1. LiVCoGa (F-43m): r²SCAN electron effective mass 0.77 mₑ
2. Sc2(SeO3)(SeO4)(TeO3) (P21/c): r²SCAN electron effective mass 5.30 mₑ
3. NaCeScCl6 (C2/c): r2SCAN+U electron effective mass 22.00 mₑ
4. K2HBr (Pnma): r2SCAN+rVV10 electron effective mass 0.67 mₑ